With DFT-r2SCAN, we obtain for the Mg-Mo-Pd compound Mg3MoPd12 (space group #123) an energy above the ground-state hull of 13 meV/atom, a cohesive energy Ec of 4.12 eV per atom, an electronic DOS g(EF) of 0.74 per eV per atom, an unrenormalised electronic heat capacity coefficient of 27.7 mJ/(mol K²) and a D_calc of 9.94 g cm⁻³.